Formula; Symmetry; Case; Theory; Remark; Result
Ca3Cu2Zn2As4; P-3m1; As vacancy, site 2d at 1/3 2/3 0.39; r2SCAN with HSE06 band edges; further charges may be stable; "unpaired electrons (charge +1) 0.00; unpaired electrons (charge 0) 1; unpaired electrons (charge -1) 0.00"
orthorhombic Al5Au3Ba2; Ibam, No. 72; -; DFT-r2SCAN; metallic, and in good metals electrons carry most of the heat; "bulk over shear modulus 2.30; longitudinal sound speed 3.84 km/s; transverse sound speed 2.01 km/s; mean sound speed 2.25 km/s; Debye temperature 236 K; minimum lattice thermal conductivity 0.54 W/(m K)"
hexagonal InAgSr; P-62m, No. 189; -; DFT-r2SCAN; -; "lattice constant a 7.955 Å; lattice constant c 4.463 Å; density 6.321 g/cm³; mean distance to the nearest neighbour 3.085 Å"
rhombohedral VU3Li3Se8; R-3m, No. 166; -; DFT-r2SCAN; -; "sizes of spin moments (with spin-orbit coupling, U) 2.16 μB; sizes of spin moments (with spin-orbit coupling, V) 2.38 μB; net spin moment (with spin-orbit coupling) 9.68 μB per formula unit"
AgB2O4; I-42d; -; DFT-r2SCAN; -; "energy above hull 0.0 meV/atom; cohesive energy 5.71 eV/atom; density 4.66 g/cm³"
trigonal InBaSb; P3m1, No. 156; -; r2SCAN+rVV10; -; "shear modulus 17 GPa; Young's modulus 44 GPa"
orthorhombic FeCu3BiY2Sr3O12; Amm2, No. 38; -; r2SCAN+U; -; "nearest neighbours (Fe–O) 1.89 Å; nearest neighbours (Cu–O) 1.91 Å; nearest neighbours (Bi–O) 2.09 Å; nearest neighbours (Y–O) 2.33 Å; nearest neighbours (Sr–O) 2.41 Å"
Ga2InAsSb2; Imm2; -; vdW-DF-C09; without LO-TO splitting; highest zone-center phonon frequency 228 cm⁻¹
monoclinic InZnAgS3; Cm, No. 8; -; PET-OMAD-S (machine-learned potential); -; "shear modulus (Hill average) 19.73 GPa; Young's modulus (Hill average) 53.75 GPa; Poisson's ratio (Hill average) 0.362; longitudinal speed of sound in a polycrystal 4.366 km/s; transverse speed of sound in a polycrystal 2.030 km/s; elastic Debye temperature 242.2 K"
tetragonal Ru4Zr5Mg; P4/mmm, No. 123; -; DFT-r2SCAN; -; "field gradient Vzz (Mg) 1.61 ×10²¹ V/m²; field gradient's asymmetry (Mg) 0.00; quadrupole coupling size (Mg) 7.76 MHz; highest NQR line (Mg) 2.33 MHz"
tetragonal In2SeS2; I4_1md, No. 109; conduction-band electrons; HSE06+SOC; -; "highest power factor over relaxation time (300 K) 2.1 ×10¹⁰ W/(m K² s); highest power factor over relaxation time (600 K) 5.7 ×10¹⁰ W/(m K² s); highest power factor over relaxation time (900 K) 10 ×10¹⁰ W/(m K² s)"
tetragonal CuLi2SbS4; I-42m, No. 121; -; DFT-r2SCAN; -; "energy above hull 21 meV/atom; cohesive energy 3.43 eV/atom; density 3.29 g/cm³; formation energy with spin-orbit coupling -0.748 eV/atom"
tetragonal MnRb2Cl4Br2; I4/mmm, No. 139; -; DFT-PBEsol; doubtful; hole mass (harmonic mean over directions) 1.232 m_e
CaP4O11; P21/c; -; DFT-r2SCAN; -; "mean Bader basin volume (Ca) 12.2 Å³; mean Bader basin volume (P) 3.0 Å³; mean Bader basin volume (O) 17.6 Å³"
La8PtAu2; C2/m; -; DFT-r2SCAN; -; "mean Bader charge (La) 0.82 e; mean Bader charge (Pt) -2.34 e; mean Bader charge (Au) -2.10 e"
V2Ru3Si; P-3m1; -; DFT-r2SCAN; -; "density 9.24 g/cm³; energy above competing phases 15 meV/atom; cohesive energy 6.01 eV/atom; states at Fermi level 0.70 per eV per atom"